First-principles data

When Er (P63/mmc) is measured, the saturation moment per atom is 9 μB (observed saturation moment).
Task: estimate the rev-vdW-DF2 result for Er (#194) (remark: 4f moments left out).
Answer: magnetic moment 0.00 μ_B/atom

Q: What does r2SCAN+rVV10 with independent particles and HSE06's gap give for Ag2HgSiSe3S (#8)?
A: The polarization anisotropy of the absorption onset is 0.46 eV, the ion-clamped dielectric constant within the independent-particle approximation (IPA) is 7.62, the theoretical maximum solar cell efficiency for a film 500 nm thick is 27.8 % and the α at λ = 589 nm is 6.89 per μm.

Q: What does SevenNet-l3i5 (machine-learned potential) give for Zn3CdSe4 (Amm2)?
A: The minimum optical phonon frequency ω_min at the Γ point (imaginary modes negative) is 22.38 cm^-1.

Task: estimate the HSE result for K3La2PrS6 (#12) (remark: 4f levels left out).
Answer: calculated energy band gap 3.36 eV

When MnRh (tetragonal CuAu (L1_0) type, P4/mmm) is measured, the ordered moment is 2.3 μB (for Mn, 77 K, neutron diffraction).
Q: What does DFT-LDA give for CsCl-type MnRh (remark: not the ground state)?
A: The density of states within about 0.4 eV of the Fermi energy is 1.240 states/eV per atom and the maximum spin magnetic moment on a single atom is 3.297 μ_B.

As measured, In2O3 (cubic, Ia-3) has a band gap of 2.8 eV (direct).
Task: estimate the HSE result for rhombohedral In2O3.
Answer: calculated smallest valence-to-conduction band separation at the same k-point 2.74 eV

Task: estimate the r2SCAN+rVV10 shifted to the HSE06 gap result for SeS2 (#5).
Answer: refractive index at 589 nm for light polarized along a 2.40, b-axis refractive index at 589 nm 2.66 and RI (λ = 589 nm, ⊥ ab plane) 3.27

Q: What does r2SCAN with spin–orbit coupling give for ordered Mg0.2Hg0.8Te (#119) (remark: The undoped crystal's own electrons and holes change the coefficient by 10 μV/K or more up to 10¹⁹ per cm³ at 300 K, up to 10¹⁹ at 600 K and up to 10²⁰ at 900 K, and the second set's often at heavier doping and lower temperature too. Those values, of which some even have their sign reversed, hang on the gap, and on giving electrons and holes the same relaxation time. r2SCAN can close a real gap. HSE06 gives these bands a gap of 0.22 eV)?
A: The σ/τ (undoped, 300 K) is 0.42 ×10¹⁸ per Ω m s, the σ/τ (undoped, 600 K) is 1.2 ×10¹⁸ per Ω m s and the σ/τ (undoped, 900 K) is 2.1 ×10¹⁸ per Ω m s.

Task: estimate the r2SCAN+D4 result for the (0001) facet of CdSb2Se2S2 (#166).
Answer: surface IP 5.42 eV

Task: estimate the r²SCAN result for ordered Sn0.25Ge0.75 (#115).
Answer: d_NN(Ge–Ge) 2.50 Å and shortest Sn–Ge distance 2.62 Å

Task: estimate the r²SCAN result for Ca2PdP (#11).
Answer: avg. Bader vol. (Ca) 14.8 Å³, avg. Bader vol. (Pd) 31.0 Å³ and avg. Bader vol. (P) 31.1 Å³

Task: estimate the r2SCAN with HSE06 band edges result for the Cd vacancy in CdGa4P4S (#160) (remark: further charges may be stable).
Answer: zero-phonon line energy E_ZPL for capture of an electron by the defect with charge -1 1.56 eV, structural relaxation energy after a defect of charge -1 captures an electron 0.41 eV, average vibrational quantum for electron capture by a centre of charge -1 21 meV, Huang–Rhys factor S (lower bound, electron capture, q = -1) 19.0, classical electron capture barrier for charge state -1 0.82 eV and luminescence band maximum for radiative capture of an electron by the defect with charge -1 1.16 eV

Task: estimate the r²SCAN result for the (100) facet of D03 Ta3W (outermost layer 2 Ta, subsurface TaW and, on the other side, outermost layer TaW, subsurface 2 Ta).
Answer: mean E_surf 3.16 J m⁻² and mean direction-averaged surface stress (tensile positive) 0.6 N/m

Q: What does GGA-PBEsol give for ordered In0.375Ga0.625As (#160)?
A: The enthalpy of formation is -0.24 eV/atom.

Q: What does HSE give for NiInGaO4 (#74)?
A: The calculated smallest valence-to-conduction band separation at the same k-point is 2.87 eV.

Q: What does r²SCAN give for NiCuSi2 (#35)?
A: The enthalpy of formation is -0.26 eV/atom.